When a Hf<sub>2</sub>ZrNi<sub>9</sub>(10-10) slab (No. 194) (no spin) is calculated with DFT (r2SCAN), the work function is 3.96 eV.
We ran DFT (r2SCAN) on Sb-121 Mossbauer data on Pt<sub>3</sub>Sb<sub>2</sub>S<sub>2</sub> (No. 199) and found that its isomer shift against InSb (Sb) is -2.90 mm/s, its quadrupole coupling (Sb) is -6.79 mm/s, its field gradient Vzz (Sb) is 15.5 ×10²¹ V/m² and its field gradient's asymmetry (Sb) is 0.00.
When NiPd<sub>4</sub>Al<sub>5</sub> (No. 123) is calculated with DFT (r2SCAN), the unscreened plasma energy of free electrons is 7.57 eV, the least unscreened plasma energy over polarisations is 7.12 eV, the lowest plasmon is 18.16 eV, the plasmonic quality −ε1/ε2 at 633 nm is 1.6, the sunlight absorbed by an opaque piece is 29 % and the daylight through a 10 nm film is 64 %.
We ran DFT (r2SCAN) on CuZn<sub>2</sub>MnSe<sub>4</sub> (No. 121) (remark: metallic, and in good metals electrons carry most of the heat) and found that its bulk over shear modulus is 3.33, its longitudinal sound speed is 4.11 km/s, its transverse sound speed is 1.90 km/s, its mean sound speed is 2.14 km/s, its Debye temperature is 226 K and its minimum lattice thermal conductivity is 0.55 W/(m K).